DFT results

Q: What does r²SCAN give for FeSi-type RhSn?
A: The electron-phonon coupling parameter λ$_{ep}$ is 0.15, the relative contribution of the three lowest phonon branches to λ is 18 %, the superconducting transition temperature is 0.00 K, the anisotropic superconducting transition temperature is 0.00 K, the electronic specific heat coefficient γ including electron-phonon enhancement is 1.3 mJ/(K² mol of formula units) and the total density of states at E$_F$ (spin up + spin down) is 0.23 per eV per atom.

Task: estimate the r²SCAN result for RuIrF6 in P312.
Answer: magnetic moment 0.00 μB/atom

Task: estimate the GGA-PBEsol result for Mg3HgSe4 in P-43m (+2.4% biaxial strain in the (111) plane).
Answer: minimum optical phonon frequency ω$_{min}$ at the Γ point (imaginary modes negative) 40.98 cm^-1, average lattice thermal conductivity at 300 K 3.269 W/(m·K), in-plane (⊥ c) lattice thermal conductivity at 300 K 3.295 W/(m·K), c-axis lattice thermal conductivity at 300 K 3.219 W/(m·K) and average lattice thermal conductivity of the isotopically pure crystal at 300 K 3.350 W/(m·K)

Q: What does r²SCAN+DMFT at 600 K with no U on the anions and a fixed double counting give for Nb1 O4 Ti1 in I4$_1$md (double counting: fixed, bands: r2scan, kelvin: 600, wavelength: 5000)?
A: The band gap in the paramagnetic state (DMFT optics) is 0.0 eV, the DMFT-calculated reflectivity R at λ = 5000 nm is 92 %, the optical absorption coefficient α at λ = 5000 nm (DMFT) is 30.4 per μm, the DMFT optical spectral weight below 0.5 eV relative to band theory is 80 %, the fraction of incident solar energy absorbed by the flat metal surface in DMFT is 69 % and the daylight transmittance of a 10 nm film of the metal from dynamical mean-field theory is 92 %.

Task: estimate the HSE result for TiMnIrRu in P-43m (remark: doubtful: it includes the strain energy of another functional's geometry).
Answer: formation energy -0.72 eV atom⁻¹

Task: estimate the r²SCAN result for Ba1 In5 Pd3 in Cmcm.
Answer: 400–700 nm absorption cross section per volume of a sphere in water in the small-particle limit 25 μm²/μm³ and 700–1350 nm absorption cross section per volume of a sphere in water in the small-particle limit 4.3 μm²/μm³

Q: What does r²SCAN+U give for BaMn(SO4)2 in C2/m?
A: The volume is 14.6 Å^3/atom.

Task: estimate the MACE-MPA-0+D3(BJ) (machine-learned potential) result for beta-Cu$_2$HgI$_4$ in I$\bar{4}$2m (+3% uniaxial strain along [001], other dimensions held).
Answer: minimum optical phonon frequency ω$_{min}$ at the Γ point (imaginary modes negative) 32.44 cm^-1

When Sb2 Se3 (phase not stated) is measured, the smallest direct gap is 1.17 eV (polycrystal, stoichiometric) and the band gap is 1.2 eV (direct, approximate value).
Task: estimate the GW (G0W0@r²SCAN) result for Sb2 Se3 in C2/m.
Answer: theoretical smallest direct gap 1.00 eV, VBM quasiparticle weight Z 0.76, QP weight at the CBM 0.78, theoretical electronic band gap E$_g$ with SOC included 0.82 eV and theoretical spin-orbit-corrected direct band-gap energy 0.93 eV

Task: estimate the r²SCAN result for the (110) face of ordered Zr$_{0.25}$Ti$_{0.75}$N in Pm$\bar{3}$m (top layer half a layer of Ti$_2$N$_2$, then ZrTiN$_2$).
Answer: WF 2.87 eV

Q: What does r²SCAN give for columbite CuNb$_2$O$_6$ (at 300 K)?
A: The median free path ℓ of the phonons that carry heat is 21 nm, the median velocity of the phonons responsible for heat conduction is 3.0 km/s and the κ-weighted median phonon relaxation time is 6.6 ps.

Task: estimate the r²SCAN+U result for Ni1 O2 Se1 in Pm.
Answer: mean net atomic charge of Ni from Bader analysis 1.20 e, mean net atomic charge of Se from Bader analysis 0.98 e and mean net atomic charge of O from Bader analysis -1.09 e

Task: estimate the r²SCAN+rVV10 result for Br8 Cs1 Hg1 Pb2 in P$\bar{1}$.
Answer: plasma energy 2.06 eV, r.m.s. Fermi speed 11.3 ×10⁵ m/s, λ × ρ$_0$ 131 ×10⁻¹⁶ Ω m², ħω_p,min 0.01 eV, plasma frequency along the direction where it is highest 3.56 eV and resistivity–mean free path product along the best axis 43.5 ×10⁻¹⁶ Ω m²

Q: What does optB88-vdW give for the (0001) face of Co1 Ru2 in P$\bar{3}$m1 (12.6 Å film)?
A: The magnetic moment is 0.27 μB/atom.

Q: What does r²SCAN give for Ca2 N2 Rh1 in I4/mmm?
A: The ε″ (interband, 0.5 eV) is 20, the ε″ (interband, 0.75 eV) is 23, the ε″ (interband, 1 eV) is 11, the ε″ (interband, 1.25 eV) is 6.7, the ε″ (interband, 1.5 eV) is 4.3 and the ε″ (interband, 2 eV) is 12.

Q: What does the Bethe-Salpeter equation (on r²SCAN's bands) give for Al1 F1 O5 Se2 in P2/c?
A: The BSE-calculated electron–hole binding energy of the lowest-lying spin-singlet exciton is 1.923 eV, the energy of the first bright exciton relative to the lowest singlet exciton is 54 meV, the offset above S$_1$ of the lowest singlet exciton that is not optically dark is 54 meV, the total oscillator strength of the first bright excitonic transition is 1.04 per nm³, the oscillator strength of the first bright exciton along its strongest polarization direction is 3.1 per nm³ and the energy of the lowest singlet exciton relative to the lowest triplet is 955.5 meV.